| Compound | Method | n-type Fermi-level limit below the conduction band edge [eV] |
|---|---|---|
| orthorhombic dibarium silicate | r2SCAN with HSE06 band edges | 0.96 |